Computed values

DFT (r2SCAN) run on HoZnPO in R-3m finished: distance to the next conduction band = 0.56 eV, hole mass = 0.48 m_e, hole density of states mass = 1.3 m_e, effective density of valence states at 300 K = 3.7e+19 per cm³